{"compound": "Ga2TeSe2", "space_group": "Cc", "method": "r2SCAN+rVV10", "me* (4° from [100]) [m0]": 0.23, "electron effective mass along b [m0]": 0.30, "electron m* at 4° relative to the a–b plane normal [m0]": 0.53}
{"compound": "rhombohedral Zn2ScSbO6", "space_group": "No. 146", "method": "DD-r2SCANH with spin-orbit coupling", "bandgap difference (lowest direct − fundamental, DD-r2SCANH) [eV]": 0.01}
{"compound": "tetragonal zirconium chromium boride (ZrCrB)", "space_group": "No. 129", "system": "(001) slab, film 6.7 angstroms in thickness", "method": "DFT (r2SCAN)", "work function [eV]": 3.64}
{"compound": "cubic AuGaSn intermetallic", "space_group": "No. 216", "method": "MS-B86bl", "DOS near EF (about ±0.2 eV) [states/eV per atom]": 0.315, "average electron speed at the Fermi level [10⁵ m/s]": 11.03}